First-principles data

Task: estimate the PET-OMAD-S (machine-learned potential) result for TaCu intermetallic (R-3m).
Answer: unit cell volume (hexagonal axes) 89.98 Å³ and number of atoms in the cell 6

Q: What does r2SCAN give for TaMoRh$_{8}$ intermetallic (Cmmm)?
A: The unit-cell volume (Z = 2) is 285.6 Å³.

Task: estimate the r2SCAN result for YMg$_{2}$Ga$_{4}$ intermetallic (Immm).
Answer: unit cell volume 285.2 Å³ and number of formula units Z 2

Q: What does PBEsol give for MoGeC2 (R3m)?
A: The conventional cell volume (hexagonal axes) is 148.1 Å³ and the number of atoms in the cell is 12.

Task: estimate the r2SCAN result for Ti3V3Sn2 (R32).
Answer: cell volume V (hexagonal axes, Z = 3) 405.8 Å³

Q: What does r2SCAN give for CaLa2Rh4Ge3 (P-4m2)?
A: The conventional cell volume (Z = 1) is 196.5 Å³ and the volume per atom is 19.65 Å³.

Q: What does mBEEF give for the calcium cobalt platinum nitride Ca$_{2}$CoPtN (P4/mmm)?
A: The volume of the conventional unit cell is 88.00 Å³ and the number of atoms in the cell is 5.

Task: estimate the r2SCAN+D3(BJ) result for rhombohedral Bi2Se3 (R-3m).
Answer: unit-cell volume (hexagonal axes) 434.9 Å³ and number of formula units Z 3

Task: estimate the r2SCAN+rVV10 result for α-P$_{4}$S$_{7}$.
Answer: cell volume 1045 Å³ and number of atoms in the cell 44

Task: estimate the r2SCAN result for NaCl-type LaP.
Answer: unit cell volume (8 atoms) 223.8 Å³ and volume per atom 27.98 Å³

Q: What does PBE give for the platinum palladium nickel germanide PtPdNi$_{2}$Ge$_{4}$ (Pm)?
A: The unit cell volume (8 atoms) is 123.9 Å³ and the volume per atom is 15.48 Å³.

Q: What does LDA give for the yttrium hafnium nitride YHf$_{3}$N$_{2}$ (P6$_{3}$/mmc)?
A: The cell volume V is 186.2 Å³ and the number of atoms in the cell is 12.

Task: estimate the PET-OMat-S+D3(BJ) (machine-learned potential) result for the gallium aluminum nitride GaAlN$_{2}$ (P3m1).
Answer: cell volume V 131.4 Å³ and number of formula units Z 3

Task: estimate the r2SCAN+rVV10 result for the lanthanum copper phosphide LaCu$_{2}$P$_{2}$ (P-3m1).
Answer: unit-cell volume (Z = 1) 91.08 Å³ and volume per atom 18.22 Å³

Task: estimate the PBEsol result for the potassium gold sulfide KAuS (Cmcm).
Answer: conventional cell volume (12 atoms) 323.0 Å³ and volume per atom 26.92 Å³

Task: estimate the optB88-vdW result for the indium silicide InSi$_{5}$ (P4/mmm).
Answer: cell volume V 108.8 Å³ and number of formula units Z 1

Q: What does PET-OMat-S (machine-learned potential) give for Sr2PtAu (P4/mmm)?
A: The unit-cell volume (4 atoms) is 107.3 Å³.

Q: What does SCAN give for Mn2Al3Si3O11(OH)3 (P21/m)?
A: The cell volume (Z = 2) is 451.0 Å³ and the volume per atom is 9.020 Å³.

Task: estimate the r2SCAN result for Mg$_{4}$Rh$_{2}$PtAu intermetallic (R-3m).
Answer: unit cell volume (hexagonal axes) 367.4 Å³, number of formula units Z 3 and volume per atom 15.31 Å³

Task: estimate the PBE result for Be8NbCr3 (P3m1).
Answer: cell volume 114.4 Å³, number of formula units Z 1 and volume per atom 9.530 Å³

Q: What does r2SCAN+U give for monoclinic Sr2TiMoO6 (C2/m)?
A: The unit cell volume (20 atoms) is 248.2 Å³.

Q: What does vdW-DF3-opt2 give for CsCl-type YIr?
A: The volume of the conventional unit cell (2 atoms) is 39.48 Å³.

Q: What does r2SCAN give for Hf2VAuC (P4/mmm)?
A: The volume of the conventional unit cell (Z = 1) is 80.15 Å³.

Q: What does r2SCAN give for Zr$_{2}$TiCo$_{3}$Cu$_{6}$ intermetallic (Fmmm)?
A: The unit-cell volume is 621.4 Å³ and the number of atoms in the cell is 48.